Simulation summary

1. Sc4Zn [I4/mmm]: PBEsol lowest zone-centre optic mode frequency (negative when imaginary) 99.42 cm-1
2. TiRhCuSn [F-43m, cubic]: HSE06 lowest zone-centre optic mode frequency (negative when imaginary) 114.2 cm-1
3. Y2C3N6 [C2/m], -1.5% biaxial strain in the (001) plane: PET-OMAD-S (machine-learned potential) lowest zone-centre optic mode frequency (negative when imaginary) 109.7 cm-1
4. Ti₂Sn [I4/mmm, tetragonal], [001], [100] shear strain component = +2.4%: HSE06 lowest zone-centre optic mode frequency (negative when imaginary) 188.9 cm-1
5. Ta4W3 [P6/mmm]: PBEsol lowest zone-centre optic mode frequency (negative when imaginary) 99.70 cm-1, ab-plane electron-phonon resistivity at 300 K 34.36 μΩ·cm, phonon-limited electrical resistivity ρ_c at 300 K 23.60 μΩ·cm, electron-phonon mass enhancement parameter λ 0.555, mean free path of electrons at 300 K 5.696 nm
6. HfPb₂GeO₈ [Cmm2, orthorhombic]: SevenNet-l3i5 (machine-learned potential) lowest zone-centre optic mode frequency (negative when imaginary) 67.06 cm-1
7. VMoS4 [Amm2], on the lattice of WMoS4: r2SCAN+D3(BJ) lowest zone-centre optic mode frequency (negative when imaginary) 170.0 cm-1
8. Au₂ZnSiS₄ [Pmn2₁, orthorhombic], (001) in-plane biaxial strain of -1.2%: HSE06 lowest zone-centre optic mode frequency (negative when imaginary) -30.43 cm-1
9. WC-type NbN [P-6m2, hexagonal]: MACE-MPA-0 (machine-learned potential) lowest zone-centre optic mode frequency (negative when imaginary) 525.0 cm-1
10. Li₂PtH₆ [Fm-3m, cubic], (001) in-plane biaxial strain of +1.2%: r2SCAN lowest zone-centre optic mode frequency (negative when imaginary) -73.01 cm-1, orientationally averaged electronic relative permittivity ε_r,∞ 3.801, n_avg (long-wavelength limit, mean over directions) 1.950, double refraction (n_e − n_o) 0.000
11. Cd₄Hg₂S₃TeSe₂ [Cm, monoclinic], (001) in-plane biaxial strain of -3.6%: PBEsol lowest zone-centre optic mode frequency (negative when imaginary) 18.58 cm-1
12. Ru₂Si [P-62m, hexagonal]: PBEsol lowest zone-centre optic mode frequency (negative when imaginary) 89.15 cm-1